DFT results

r²SCAN predicts that Rb2Li14Pb3O14 (space group Immm) has an E_hull of 0.0 meV/atom, a cohesive energy per atom of 3.94 eV atom⁻¹, a density of 4.98 g cm⁻³ and a SOC-corrected formation energy of -1.742 eV atom⁻¹.
r²SCAN predicts that cubic Ba2MgSeO6 (space group Fm-3m, cubic) has an E_hull of 36 meV/atom, a cohesive energy per atom of 4.77 eV atom⁻¹ and a density of 6.22 g cm⁻³.